Simulation summary

crystal & symmetry & functional & real part of the dielectric function at 633 nm & ε″(633 nm) \\
\hline
ordered SrIn₂.₅Al₁.₅ & P4̄m2, tetragonal & r²SCAN & -2.1 & 28 \\
Y₂AgBi₄ & P4̄m2, tetragonal & r²SCAN+rVV10 & 2.0 & 13 \\
Zr₅Sn & Cmmm, orthorhombic & r²SCAN & 0.67 & 18 \\
Ba₃Ni₄Ga₄ & I4̄3m, cubic & r²SCAN & -1.0 & 19 \\
ScCo₄Ru & F4̄3m, cubic & r²SCAN & -3.1 & 31 \\
VCo₄Pt & P6/mmm, hexagonal & r²SCAN & -0.36 & 30 \\
NbW2Mo & Immm & r²SCAN & -1.8 & 25 \\
TiMn₆Ge₆ & P6/mmm, hexagonal & r²SCAN & 4.4 & 27 \\
Y₃PdGa₅ & P6̄2m, hexagonal & r²SCAN & 3.4 & 27 \\
V3Ru3Pt2 & Pmmm & r²SCAN & 2.3 & 44 \\
Rh6Al5Si & Immm & r²SCAN & 0.00 & 12 \\
HfTa₂Ga₂ & P4/mbm, tetragonal & r²SCAN & 4.0 & 15 \\
BaCu3Te3 & P63/m & r²SCAN+rVV10 & 6.3 & 1.0 \\
TbScGe & I4/mmm, tetragonal & r²SCAN & 7.0 & 21 \\
Fe₆GaGe & P6̄m2, hexagonal & r²SCAN & -0.78 & 23 \\
Sr₃In₂Al₂ & Immm, orthorhombic & r²SCAN & -3.3 & 14 \\
MgTa₂N₃ & P6₃/mcm, hexagonal & r²SCAN & 17 & 15 \\
Sr₂Cu₃AuAl₄ & P4̄m2, tetragonal & r²SCAN & -13 & 13 \\
Hf2CAs & P63/mmc & r²SCAN & 8.2 & 14 \\
CrRh2Pd & R-3m & r²SCAN & -15 & 30 \\
BaSr2Zn2Ga2 & R-3m & r²SCAN+rVV10 & -8.6 & 8.7 \\
Zr₂InS & R3m, rhombohedral & r²SCAN & 3.1 & 24 \\
HfPd6Au & P4/mmm & r²SCAN & 7.9 & 22 \\
TiRu5Ga4 & P4/mmm & r²SCAN & 6.1 & 11 \\